When Cu2Sc3Si4 [C2/m, #12] is calculated with r2SCAN, the modulus of elasticity in shear is 70.1 GPa, the Young's modulus E is 175 GPa, the Poisson coefficient is 0.25, the density ρ is 4.35 g/cm3, the bulk modulus of elasticity is 113 GPa and the universal anisotropy index A^U is 0.78.
We ran HSE06 with spin–orbit coupling on BiMg2SrSb [P3m1, #156] and found that its electrical conductivity per relaxation time σ/τ of the undoped material at 600 K is 0.0015 ×10¹⁸ per Ω m s and its electrical conductivity per relaxation time σ/τ of the undoped material at 900 K is 0.046 ×10¹⁸ per Ω m s.